DFT results

Sc6Te2Se in C2/m, (010) surface, ending in Sc6Te2Se over Sc6Te2Se
functional: r²SCAN
surface energy γ: 1.18 J/m2

BaGaAlSe4(100) surface in P4/nbm, outermost layer 2 Se, subsurface BaGaAl, from the bulk band edges
functional: r2SCAN+rVV10
VBM depth below vacuum: 6.22 eV